LaLuSe₃ in No. 63 / r2SCAN+rVV10 / unit cell volume (20 atoms): 530.2 Å³ / volume per atom: 26.51 Å³
Li2SrGeS4 in I-42m / r2SCAN / unit cell volume: 336.6 Å³ / number of formula units Z: 2
Mg₇Ni₂Mn₇O₁₆ in No. 111 / r2SCAN+U / volume of the conventional unit cell: 321.3 Å³ / number of formula units Z: 1
Ba₂ZrPbO₆ in No. 123 / PBE / conventional cell volume: 156.6 Å³ / number of atoms in the cell: 10
MgHfHg6 in P-6m2 / PBE / volume of the conventional unit cell: 178.4 Å³ / number of formula units Z: 1
Ga3NP2 in Imm2 / LDA / unit cell volume: 201.3 Å³ / number of atoms in the cell: 12
Lu₄P₃Bi in No. 221 / PBEsol / unit cell volume: 180.0 Å³ / number of formula units Z: 1
ScTiSi in No. 129 / PBEsol / volume of the unit cell (Z = 2): 105.7 Å³
Nb₂FeNi₉ in No. 123 / HSE06 (remark: doubtful) / cell volume V (12 atoms): 140.8 Å³ / volume per atom: 11.73 Å³
TiMo₃ in No. 65 / LDA / unit cell volume (Z = 2): 121.2 Å³
SrSiO₂(OH)₂ in No. 43 / r2SCAN / unit cell volume (Z = 8): 694.4 Å³
W2MnNi9 in P4/mmm / r2SCAN / cell volume V: 138.7 Å³ / number of formula units Z: 1
ZnGa₂GeN₄ in No. 121 / HSE06+D3 / unit-cell volume: 177.6 Å³ / number of formula units Z: 2 / volume per atom: 11.10 Å³
Sc6RuSe2 in P-62m / SevenNet-0 (machine-learned potential) / volume of the conventional unit cell (Z = 1): 179.4 Å³
MgHgSi₂P₄ in No. 82 / r2SCAN / cell volume V: 335.8 Å³ / number of atoms in the cell: 16
ZrW₃Si₄ in No. 25 / PBEsol / unit cell volume: 122.6 Å³ / number of atoms in the cell: 8
LaYO3 in P-3m1 / LDA / cell volume V (10 atoms): 142.2 Å³
ScAuS₂ in No. 166 / PET-MAD-S 1.6 (machine-learned potential) / unit-cell volume (hexagonal axes): 273.7 Å³ / number of atoms in the cell: 12 / volume per atom: 22.81 Å³
ZrMo₃Fe₃Ge₆ in No. 35 / PBE (remark: not the ground state) / unit-cell volume: 403.2 Å³ / number of formula units Z: 2
lithium metaborate in No. 36 / HSE06 / volume of the unit cell: 154.2 Å³ / number of formula units Z: 4
W3MoTe8 in P-6m2 / rev-vdW-DF2 / cell volume: 305.2 Å³ / number of formula units Z: 1 / volume per atom: 25.44 Å³
Cs₂PdI₆ in No. 225 / r2SCAN+rVV10 / unit-cell volume (Z = 4): 1438 Å³ / volume per atom: 39.95 Å³
barium aluminum niobate in No. 225 / WC / unit-cell volume (Z = 4): 504.6 Å³
TaON in I41md / HSE06 / unit cell volume (Z = 4): 156.2 Å³ / volume per atom: 13.02 Å³
CaF2-type cobalt disilicide / rVV10 / unit cell volume: 156.5 Å³ / number of formula units Z: 4
Cd4TeSeS2 in I-42m / r2SCAN+rVV10 / cell volume V: 449.0 Å³ / number of atoms in the cell: 16 / volume per atom: 28.06 Å³
In5N3As2 in C2 / PET-OMAD-S (machine-learned potential) / cell volume (Z = 2): 393.4 Å³
S in P42/mnm / LDA (remark: doubtful: the k-mesh, or the interpolation on it, may be too coarse) / conventional cell volume (4 atoms): 81.57 Å³
zinc-blende ZnSe in F-43m / PET-OMat-S (machine-learned potential) / volume of the conventional unit cell: 189.1 Å³ / number of atoms in the cell: 8 / volume per atom: 23.63 Å³
Sr3Mn2O8 in R-3m / HSE06 / unit cell volume (hexagonal axes): 537.2 Å³ / number of atoms in the cell: 39 / volume per atom: 13.77 Å³
InTaO₃ in No. 227 / r2SCAN / volume of the conventional unit cell: 1185 Å³ / number of atoms in the cell: 80 / volume per atom: 14.81 Å³
Hf₂SiGeTe₈ in No. 8 / rev-vdW-DF2 / cell volume V: 712.8 Å³ / number of formula units Z: 2